Task: estimate the HSE06 result for a Mg atom occupying a Hf lattice site adjacent to H in an interstitial position in m-HfO2.
Answer: total magnetisation (charge state -1) 0 Bohr magnetons and total magnetisation (charge state -3) 0 Bohr magnetons